formula, space group, theory, remark, result
InGa5P6, P3m1, PBEsol, -, unit-cell volume (Z = 1) 251.3 Å³
GaBAs2, No. 122, r2SCAN+rVV10, -, volume of the conventional unit cell (Z = 4) 281.1 Å³
C2Si3, No. 8, HSE06, -, cell volume V (Z = 4) 233.4 Å³; volume per atom 11.67 Å³
potassium hexafluoromolybdate(III), No. 225, PBE, -, unit cell volume 759.7 Å³; number of atoms in the cell 40; volume per atom 18.99 Å³
LaZrSbO6, P312, r2SCAN, -, volume of the conventional unit cell (Z = 1) 130.8 Å³
Be4PoTe3, P-43m, r2SCAN+rVV10, -, cell volume V (8 atoms) 184.9 Å³
LiSbP2Se6, No. 163, r2SCAN, -, unit cell volume 527.8 Å³; number of atoms in the cell 20
B2 AuY, -, PBEsol, -, unit cell volume 44.65 Å³; number of atoms in the cell 2
Ca3Pd4P4, Immm, r2SCAN, -, unit cell volume 401.9 Å³; number of formula units Z 2
In3PSb2, No. 119, PET-MAD-S 1.6 (machine-learned potential), -, conventional cell volume 379.5 Å³; number of atoms in the cell 12
SrRhIrGe2, No. 119, WC, -, conventional cell volume (Z = 2) 187.8 Å³
GaAl3N4, P-4m2, PET-OMAD-S+D3(BJ) (machine-learned potential), -, unit-cell volume (8 atoms) 84.20 Å³
Ca2Ag5Zn4, No. 69, r2SCAN, -, conventional cell volume 888.8 Å³; number of formula units Z 4
platinum(IV) sulfide, No. 164, PET-MAD-S 1.6+D3(BJ) (machine-learned potential), doubtful: it relaxed to a cell whose proportions differ from the given one's by over 8%, cell volume V 55.56 Å³; number of formula units Z 1
thortveitite-type magnesium pyroarsenate, -, r2SCAN, -, unit cell volume 259.8 Å³; number of formula units Z 2; volume per atom 11.81 Å³
B12PbSn, P4/mmm, MACE-MPA-0 (machine-learned potential), -, unit cell volume 146.1 Å³; number of formula units Z 1
La5Mg8Sn8, C2/m, r2SCAN, -, unit cell volume (42 atoms) 1189 Å³
BaFeO3, No. 194, PBEsol, -, unit cell volume 130.9 Å³; number of formula units Z 2; volume per atom 13.09 Å³
stannite CZGSe, -, SOGGA, -, unit cell volume 338.8 Å³; number of atoms in the cell 16
LaAu11Al, No. 12, r2SCAN, -, unit cell volume (26 atoms) 494.0 Å³; volume per atom 19.00 Å³
Pb2Zn2SeTe3, P3m1, r2SCAN+rVV10, -, cell volume V 284.9 Å³; number of formula units Z 1
WSiC2, No. 8, PET-OMAD-S (machine-learned potential), -, volume of the conventional unit cell 461.3 Å³; number of atoms in the cell 40
Ca4ZrN3, R-3m, r2SCAN, -, "volume of the conventional unit cell (hexagonal axes, Z = 3) 467.0 Å³"
SrLaAuTe2Se, No. 63, r2SCAN+rVV10, -, cell volume V (24 atoms) 717.8 Å³